Computed values

| Compound | Space group | Functional | Result |
|---|---|---|---|
| monoclinic C11H12F2O4 | C2 | r²SCAN+rVV10 | C 2p orbital occupancy per atom 2.6; centroid of the occupied C 2p PDOS (E_VBM = 0) -5.21 eV; H 1s orbital occupancy per atom 0.6; centroid of the occupied H 1s PDOS (E_VBM = 0) -5.82 eV; O 2p orbital occupancy per atom 4.7; centroid of the occupied O 2p PDOS (E_VBM = 0) -3.90 eV |
| rhombohedral Ca-Au-Bi compound Ca3Au4Bi | R-3m | DFT (r2SCAN) | Au 5d orbital occupancy per atom 9.8; EF-referenced center of mass of the occupied Au 5d partial DOS -4.38 eV; Bi 6s orbital occupancy per atom 1.9; EF-referenced center of mass of the occupied Bi 6s partial DOS -10.93 eV; Bi 6p orbital occupancy per atom 4.0; EF-referenced center of mass of the occupied Bi 6p partial DOS -2.60 eV |
| AuRhSnS3 | Cmcm | DFT (r2SCAN) | Sn 5p orbital occupancy per atom 2.1; S 3p orbital occupancy per atom 4.5; EF-referenced center of mass of the occupied S 3p partial DOS -3.81 eV |
| Rb2LaScSe4 | P2/m | r²SCAN+rVV10 | Se 4p orbital occupancy per atom 4.9; centroid of the occupied Se 4p PDOS (E_VBM = 0) -1.48 eV |
| hexagonal Pd6Sn2As (palladium tin arsenide) | P-62m | DFT (r2SCAN) | Pd 4d orbital occupancy per atom 9.3; EF-referenced center of mass of the occupied Pd 4d partial DOS -3.49 eV; Sn 5s orbital occupancy per atom 1.4; EF-referenced center of mass of the occupied Sn 5s partial DOS -8.44 eV; Sn 5p orbital occupancy per atom 2.6; EF-referenced center of mass of the occupied Sn 5p partial DOS -4.15 eV |